At the r²SCAN+rVV10 level, B3 Ga1 Mo3 (Cmcm, no. 63) shows a total spin moment of 0.00 μB per formula unit.
According to r²SCAN+U+rVV10, Au1 Co1 F6 (P-1, no. 2) has a total spin moment of 0.00 μB per formula unit.
According to r2SCAN, Au1 Ni4 Pu1 (F-43m, no. 216) has a total spin moment of 3.2 μB per formula unit.
At the r²SCAN+rVV10 level, Ba1 Ru2 Sb2 (I4/mmm, no. 139) shows a total spin moment of 0.00 μB per formula unit.
At the r²SCAN+rVV10 level, Cl7 Cs3 Pu2 (I4/mmm, no. 139) shows a total spin moment of 12.0 μB per formula unit.
At the r²SCAN+rVV10 level, Al3 Cu1 N5 P1 (P-421m, no. 113) shows a total spin moment of 0.00 μB per formula unit.
At the r²SCAN+rVV10 level, Be5 Br4 Sb2 (P31m, no. 157) shows a total spin moment of 0.00 μB per formula unit.
At the r²SCAN+U level, delafossite CuAlO2 (R-3m, no. 166) shows a total spin moment of 0.00 μB per formula unit.
At the r2SCAN level, Ga15 N15 O1 Ru1 (Cm, no. 8) shows a total spin moment of 0.00 μB per formula unit.
At the r2SCAN level, Ca1 Mn1 Mo1 P2 (I-4m2, no. 119) (remark: doubtful: it relaxed to a cell whose proportions differ from the given one's by over 8%; another spin order may be lower) shows a total spin moment of 3.17 μB per formula unit.
At the r2SCAN level, Ac2 Hg1 Ni2 (Cmmm, no. 65) shows a total spin moment of 0.00 μB per formula unit.
At the PBE level, orthorhombic MnCoSi (Pnma) shows a total spin moment of 3.44 μB per formula unit.
According to r2SCAN, In5 Mg2 Rh1 (P4/mmm, no. 123) has a total spin moment of 0.00 μB per formula unit.
According to r2SCAN, Cl6 Nb1 V1 (Fm-3m, no. 225) (remark: another spin order may be lower) has a total spin moment of 2.0 μB per formula unit.
At the PBE level, Fe1 Mn1 O6 Sb2 (R3, no. 146) (remark: not the ground state) shows a total spin moment of 7.06 μB per formula unit.
At the r2SCAN level, Ag1 Bi1 Ca1 (P63mc, no. 186) shows a total spin moment of 0.00 μB per formula unit.